DFT results

SrVO3F [Pnma] | DFT-r2SCAN | total spin moment 0.00 μB per formula unit
K$_{3}$Ca$_{2}$Cu$_{2}$ [P$\bar{6}$m2] | DFT-r2SCAN | net magnetic moment per f.u. 0.00 μ_B
fluorite-type PtAl$_{2}$ | DFT-r2SCAN | net magnetic moment per f.u. 0.00 μ_B
V$_{3}$MnFe$_{2}$C [Fd$\bar{3}$m] | DFT-PBEsol | net magnetic moment 0.00 μB/formula unit
K$_{2}$(NH$_{3}$)H$_{2}$ [P3m1] | DFT-PBE | total spin moment 0.00 μB/formula unit
Zr2MnIr3 [R-3m] | DFT-r2SCAN | total magnetic moment 0.00 μB per formula unit
MnCu$_{7}$As$_{4}$ [Amm2] | DFT-PBE (remark: another spin order may be lower) | total magnetic moment 3.26 μB/formula unit
LiNi$_{3}$C [Pm$\bar{3}$m] | DFT-r2SCAN (remark: the magnetic order is undecided) | total spin moment per formula unit 0.88 μB
Ca$_{2}$MgCd$_{3}$ [P6$_{3}$/mmc] | DFT-PBEsol | total magnetic moment per formula unit 0.00 μB
Ba2ZrFeO6 [Fm-3m] | DFT-PBEsol (remark: other calculations of this phase find no net moment) | total magnetization 2.01 μB per formula unit
NaV$_{6}$O$_{15}$ [Cm] | DFT-r2SCAN (remark: the magnetic order is undecided) | total magnetic moment 1.00 μB per formula unit
LiPtSb [P6$_{3}$mc] | DFT-r2SCAN | total magnetization 0.00 μB per formula unit
PbCd$_{15}$Ge$_{16}$N$_{32}$ [P1] | r2SCANh | total magnetic moment 0.00 μB per formula unit
Na$_{5}$InS$_{4}$ [Pmn2$_{1}$] | DFT-r2SCAN | total magnetic moment 0.00 μB per formula unit
Pb$_{2}$Ta$_{3}$S$_{6}$ [R3m] | vdW-DF-cx | total spin moment 0.00 μB per formula unit
Cs3Mo12O36(AsO4) [I23] | r2SCAN+U | magnetic moment 0.00 μB per formula unit
BaAuSb [P6$_{3}$/mmc] | DFT-PBE | net magnetic moment 0.00 μB per formula unit
MnZnO2 [I41/amd] | DFT-PBEsol (remark: other calculations of this phase find no net moment) | magnetic moment 4.97 μB per formula unit
Ca$_{2}$LaHF$_{6}$ [I4/mmm] | DFT-r2SCAN | total spin moment per formula unit 0.00 μB
Zn$_{4}$PS$_{2}$Br [Pmn2$_{1}$] | DFT-r2SCAN | magnetic moment 0.00 μB per formula unit
VO [P63/mmc] | r2SCAN+U | net magnetic moment per f.u. 0.00 μ_B
CoRh [P4/mmm] | RPBE | total magnetization 1.89 μB per formula unit
CrTaO$_{5}$ [Pnma] | r2SCAN+U | total magnetization 1.00 μB per formula unit
Pr2CoTiO6 [P21/c] | r2SCAN+U (remark: 4f moments left out) | total spin moment per formula unit 0.00 μB
CrPt$_{4}$CoP [P4/mmm] | vdW-DF2 (remark: another spin order may be lower) | total spin moment 3.96 μB/formula unit
Nb$_{3}$Co$_{5}$B$_{2}$ [P4/mbm] | DFT-r2SCAN | total magnetic moment 5.99 μB/formula unit
EuPtSi [P2$_{1}$3] | DFT-r2SCAN (remark: the magnetic order is undecided) | total magnetization 6.95 μB per formula unit
RbB$_{2}$F$_{7}$ [C2] | PBE0 | total magnetization 0.00 μB per formula unit
CsCoF$_{6}$ [R$\bar{3}$m] | DFT-HSE06 | magnetic moment 0.00 μB/formula unit
VO$_{2}$ [Fm$\bar{3}$m] | PBEsol+SOC (remark: another spin order may be lower) | net magnetic moment 1.00 μB per formula unit
paraelectric SbSI | r2SCAN+D4 | magnetic moment 0.00 μB per formula unit
SrCu2Al [R-3m] | DFT-r2SCAN | magnetic moment per formula unit 0.00 μB